Calculated properties

When CaFe2O4-type strontium yttrium oxide (100) (terminated by a half layer of Sr, with O beneath) is calculated with r²SCAN, the outer atoms move out from slab middle (Sr) is -0.18 Å. When Hg1 Rb6 Se4 in P63mc is calculated with r2SCAN+rVV10 and r2SCAN, the elastic constant (C11) is 36.2 GPa, the elastic constant (C12) is 16.7 GPa, the elastic constant (C13) is 15.0 GPa, the elastic constant (C33) is 20.0 GPa and the elastic constant (C44) is 9.4 GPa.